PBEsol gives the point defect Li_i^{0} in rhombohedral GaScO3 (R3c, #161) (supercell of 40 atoms) a largest shift of a host atom of 0.362 Å. PBE+D3(BJ) predicts that the point defect Cu_i^{0} in hexagonal MoTaS2Te2 (P-6m2, #187) (supercell of 24 atoms) has a largest shift of a host atom of 0.365 Å. r2SCAN gives the point defect C_Pb^{0} (next to 2 C) in tetragonal Pb4C3Ge (P-4m2, #115) (supercell of 32 atoms) a largest shift of a host atom of 0.652 Å.